AlVF6 (space group R-3) | r2SCAN+U | energy above the ground-state hull: 5 meV/atom | volumetric mass density: 3.43 g cm⁻³
BaGa2B2O7 (space group Cmcm) | r2SCAN | energy above the ground-state hull: 0.0 meV/atom | crystal binding energy relative to isolated atoms: 5.90 eV atom⁻¹ | volumetric mass density: 4.59 g cm⁻³
Y6MgSn2S14 (space group P3) | r2SCAN | energy above the ground-state hull: 31 meV/atom | crystal binding energy relative to isolated atoms: 5.05 eV atom⁻¹ | volumetric mass density: 4.06 g cm⁻³ | formation energy E_f calculated with spin–orbit coupling (SOC): -1.813 eV atom⁻¹
TlCl2 (space group I41/a) | r2SCAN+rVV10 | energy above the ground-state hull: 12 meV/atom | crystal binding energy relative to isolated atoms: 2.70 eV atom⁻¹ | volumetric mass density: 4.99 g cm⁻³ | formation energy E_f calculated with spin–orbit coupling (SOC): -1.000 eV atom⁻¹; vs observed: density = 4.64 g/cm³ (scheelite type)
LaHTe (space group P-6m2) | r2SCAN | energy above the ground-state hull: 0.0 meV/atom | crystal binding energy relative to isolated atoms: 4.33 eV atom⁻¹ | volumetric mass density: 6.41 g cm⁻³ | formation energy E_f calculated with spin–orbit coupling (SOC): -1.485 eV atom⁻¹
KCuFe2Cl8 (space group P-3) | r2SCAN+U+rVV10 | energy above the ground-state hull: 57 meV/atom | volumetric mass density: 2.84 g cm⁻³
terbium titanate (Tb2Ti2O7) (space group Fd-3m) | r2SCAN (remark: 4f levels left out) | energy above the ground-state hull: 16 meV/atom | volumetric mass density: 6.74 g cm⁻³; vs observed: density = 6700 kg/m³, or 6.7 g/cm³
CeTeCl (space group P4/nmm) | r2SCAN+rVV10 | energy above the ground-state hull: 0.0 meV/atom | crystal binding energy relative to isolated atoms: 4.94 eV atom⁻¹ | volumetric mass density: 6.07 g cm⁻³
potassium tricyanomethanide (KC4N3) (space group P-1) | r2SCAN | energy above the ground-state hull: 278 meV/atom | crystal binding energy relative to isolated atoms: 5.62 eV atom⁻¹ | volumetric mass density: 1.50 g cm⁻³
TlMnSbTe3 (space group P21/m) | r2SCAN+rVV10 | energy above the ground-state hull: 15 meV/atom | crystal binding energy relative to isolated atoms: 3.02 eV atom⁻¹ | volumetric mass density: 6.40 g cm⁻³ | formation energy E_f calculated with spin–orbit coupling (SOC): -0.307 eV atom⁻¹
C14H14BrNO2 (space group Cc) | r2SCAN+rVV10 | energy above the ground-state hull: 218 meV/atom | crystal binding energy relative to isolated atoms: 4.92 eV atom⁻¹ | volumetric mass density: 1.62 g cm⁻³
Cr4Si2O7Br2 (space group Pc) | r2SCAN+U | energy above the ground-state hull: 55 meV/atom | volumetric mass density: 4.07 g cm⁻³
HgBeTe2 (space group Cm) | r2SCAN+rVV10 | energy above the ground-state hull: 35 meV/atom | crystal binding energy relative to isolated atoms: 2.69 eV atom⁻¹ | volumetric mass density: 6.93 g cm⁻³ | formation energy E_f calculated with spin–orbit coupling (SOC): -0.281 eV atom⁻¹
Cs2TiF7 (space group C2/c) | r2SCAN | energy above the ground-state hull: 91 meV/atom | crystal binding energy relative to isolated atoms: 4.33 eV atom⁻¹ | volumetric mass density: 4.05 g cm⁻³
CsNaLaF5 (space group C2/c) | r2SCAN | energy above the ground-state hull: 109 meV/atom | crystal binding energy relative to isolated atoms: 4.88 eV atom⁻¹ | volumetric mass density: 3.50 g cm⁻³
PtRuO4 (space group P21/c) | r2SCAN | energy above the ground-state hull: 0.0 meV/atom | crystal binding energy relative to isolated atoms: 4.82 eV atom⁻¹ | volumetric mass density: 9.31 g cm⁻³ | formation energy E_f calculated with spin–orbit coupling (SOC): -0.946 eV atom⁻¹